monoclinic Y2Zn2TaN5 in Cm was studied in r2SCAN, where its volume of the unit cell (Z = 12) equals 1598 Å³.
Within r2SCAN, TiCo in Pm-3m (remark: not the ground state) is found to have a volume of the unit cell (2 atoms) of 26.64 Å³ and a volume per atom of 13.32 Å³.
orthorhombic IrRu in Pmmn was studied in AM05, where its unit-cell volume equals 54.24 Å³ and its number of atoms in the cell equals 4.
cubic LiZrIrSn in F-43m was studied in PET-OMat-S (machine-learned potential), where its unit cell volume (Z = 4) equals 273.1 Å³.
Within PBE, cubic Y4In3Sn in Im-3m is found to have a volume of the conventional unit cell of 430.1 Å³ and a number of formula units Z of 2.
BaIrNiAu in R3m was studied in HSE12+SOC, where its volume of the unit cell (hexagonal axes, Z = 3) equals 275.7 Å³.
TlOCl in R-3m was studied in r2SCAN, where its unit cell volume (hexagonal axes) equals 352.4 Å³ and its number of formula units Z equals 6.
Within PBEsol, tetragonal SrS2 in I4/mcm is found to have a unit cell volume (12 atoms) of 277.4 Å³.
Within r2SCAN, monoclinic HfZr3C2N2 in C2/m is found to have a unit-cell volume of 199.1 Å³ and a number of formula units Z of 2.
Within PBEsol, cubic Cs2RbScF6 in Fm-3m is found to have a cell volume (Z = 4) of 811.5 Å³ and a volume per atom of 20.29 Å³.
Pd2Au3In2 in C2/m was studied in PBEsol, where its unit cell volume (14 atoms) equals 241.6 Å³.
monoclinic ZrTiTe4 in C2/m was studied in r2SCAN+D3(BJ), where its cell volume equals 692.6 Å³ and its number of formula units Z equals 4.
Within LAK, orthorhombic NbTi3C4 in Cmmm is found to have a unit-cell volume of 170.5 Å³ and a number of formula units Z of 2.
Within r2SCAN, tetragonal Co8Al in I4/mmm is found to have a cell volume (Z = 2) of 199.3 Å³.
cubic Ce3FeSn in Pm-3m was studied in PET-OMat-S (machine-learned potential), where its unit-cell volume equals 130.6 Å³ and its number of atoms in the cell equals 5.
Within r2SCAN+SOC, monoclinic MgHfNbC in P2/m is found to have a volume of the unit cell of 135.5 Å³ and a number of atoms in the cell of 8.
Within r2SCAN, hexagonal ScZr in P-6m2 is found to have a volume of the conventional unit cell of 47.92 Å³ and a number of formula units Z of 1.
hematite (Fe2O3) was studied in r2SCANh, where its unit cell volume (hexagonal axes) equals 299.1 Å³ and its number of atoms in the cell equals 30.
Within PBEsol, monoclinic Ca8Te3SeCl8 in C2/m is found to have a unit cell volume (40 atoms) of 1080 Å³ and a volume per atom of 27.00 Å³.
orthorhombic TaVB4 in Immm was studied in rSCAN, where its cell volume equals 102.3 Å³ and its number of atoms in the cell equals 12.
Within PET-OMat-S (machine-learned potential), tetragonal ZrVAg in P4/nmm is found to have a cell volume of 108.7 Å³, a number of formula units Z of 2 and a volume per atom of 18.11 Å³.
Rb3NaAu2Sb2 in Pm was studied in r2SCAN, where its unit-cell volume (8 atoms) equals 280.6 Å³.
AgMnTe2 in P1 was studied in r2SCAN+rVV10, where its volume of the unit cell (8 atoms) equals 213.8 Å³.
orthorhombic SrGaSb in Pnma was studied in r2SCAN+rVV10, where its cell volume V (12 atoms) equals 361.9 Å³.
Within PBE+D3, Se in C2/m is found to have a volume of the unit cell of 135.9 Å³ and a number of atoms in the cell of 6.
Within PBE+U, monoclinic HfCrO4 in P2_1/c is found to have a unit cell volume (24 atoms) of 270.0 Å³.
Within PET-OMat-S (machine-learned potential), tetragonal FeNi3ZnAl3 in P4mm is found to have a unit cell volume of 95.45 Å³, a number of formula units Z of 1 and a volume per atom of 11.93 Å³.
monoclinic ordered HfSe1.25Te0.75 in Pm was studied in r2SCAN+D3(BJ), where its unit cell volume equals 332.1 Å³, its number of atoms in the cell equals 12 and its volume per atom equals 27.68 Å³.
Within BEEF-vdW, tetragonal PtNi2Ga3 in P4/mmm is found to have a volume of the unit cell of 81.64 Å³ and a number of atoms in the cell of 6.
Within r2SCAN, TiWN2 in P63/mmc is found to have a cell volume V (8 atoms) of 78.24 Å³.
Within GFN1-xTB (tight binding), monoclinic Si3Sn in C2/m is found to have a volume of the conventional unit cell of 384.7 Å³ and a number of formula units Z of 4.
B2 ZrRu was studied in HSE06+D3, where its unit cell volume (Z = 1) equals 32.92 Å³.